T2-Al2MgC2 in P-3m1, pressure: 8 GPa
functional: GW (G0W0 from LDA)
theoretical minimum direct band gap: 3.926 eV

tetragonal MnLiN in P4/nmm
functional: DFT (r2SCAN)
theoretical energy gap: 0.96 eV